Simulation summary

tetragonal LaTiAs (space group P4/nmm) / r²SCAN / CIELAB lightness L* 71 / color coordinate a* 1 / b* coordinate in CIELAB colour space 9 / C* (CIELAB color) 9